When Rb2NiPd2S4 [No. 69] is calculated with r2SCAN, the hole effective mass along [100] is 15 m0, the hole effective mass along [010] is 15 m0 and the m*_h,∥c is 28 m0.
When CaIr2In5 [Immm] is calculated with r2SCAN, the Ca 3d partial density of states at the Fermi level per eV per Ca atom is 0.23, the Ir 5d partial density of states at the Fermi level per eV per Ir atom is 0.53, the In 5s partial density of states at the Fermi level per eV per In atom is 0.042 and the In 5p partial density of states at the Fermi level per eV per In atom is 0.31.
We ran r2SCAN + SOC on Ba2ScTaS6 [P21/c] (remark: The undoped crystal's own electrons and holes change the coefficient by 10 μV/K or more up to 10¹⁹ per cm³ at 900 K, and the second set's often at heavier doping and lower temperature too. Those values, of which some even have their sign reversed, hang on the gap, and on giving electrons and holes the same relaxation time. r2SCAN usually makes a gap too narrow. HSE06 gives these bands a gap of 1.47 eV) and found that its intrinsic Seebeck coefficient along the direction of highest electrical conductivity at 600 K is -613 μV K⁻¹, its intrinsic Seebeck coefficient along the direction of highest electrical conductivity at 900 K is -448 μV K⁻¹, its intrinsic thermopower along the second most conductive direction at 600 K is -630 μV K⁻¹, its intrinsic thermopower along the second most conductive direction at 900 K is -449 μV K⁻¹, its Seebeck coeff. (intrinsic, 3rd most conductive direction, 600 K) is -580 μV K⁻¹ and its Seebeck coeff. (intrinsic, 3rd most conductive direction, 900 K) is -428 μV K⁻¹.
We ran r2SCAN on Sr5Zn4In [No. 123] and found that its lightness in the CIE L*a*b* color space is 83, its a* is -1, its CIE b* is 0.00 and its CIE 1976 a,b chroma is 1.